First-principles data

ZnIn2TiO6 in R3 was studied in r2SCAN, where its bulk modulus B equals 128 GPa.
Y2PtAg in Amm2 was studied in PBEsol, where its minimum optical phonon frequency ω_min at the Γ point (imaginary modes negative) equals 79.55 cm-1, its λ equals 0.274 and its 300 K electron mean free path equals 8.342 nm.
Within r2SCAN+rVV10, Ag2HgSnSe4 in Pmn21 is found to have a bulk modulus B of 48 GPa.
Within HSE06, a substitutionally disordered alloy of Mg0.875Zn0.125TiO3 in R-3 is found to have a calculated band gap E_g of 5.16 eV.
Lu2MoO6 in C2/c was studied in r2SCAN, where its net magnetic moment μ equals 0.00 μ_B/atom.
Within r2SCAN+U, NbVO4 in C2/m is found to have a 4d-projected electron count per Nb site in the occupied bands of 2.5, an occupied Nb 4d band center relative to the valence band maximum of -5.36 eV, a 3d-projected electron count per V site in the occupied bands of 3.1, an occupied V 3d band center relative to the valence band maximum of -2.35 eV, a 2p-projected electron count per O site in the occupied bands of 4.9 and an occupied O 2p band center relative to the valence band maximum of -4.22 eV.
Within PBEsol, the (210) surface of TiNbRu4Ga2 in P4/mmm is found to have a surface formation energy of 2.81 J/m².
Within r2SCAN and r2SCAN+rVV10, La2Se2S in Cmc21 (remark: signs depend on the cell's orientation) is found to have an EO coefficient r13 of 3.37 pm/V, an EO coefficient r51 of 3.15 pm/V, an EO coefficient r33 of -2.26 pm/V, an EO coefficient r23 of -1.44 pm/V and an EO coefficient r42 of -0.53 pm/V.